formula & space group & functional & unit-cell volume [Å³] & number of atoms in the cell \\
\hline
CuAl2PS2 & I-4m2 & r2SCAN+rVV10 & 227.2 & 12 \\
chalcopyrite CuBSe2 & I-42d & hybrid DFT (HSE06) & 271.3 & 16 \\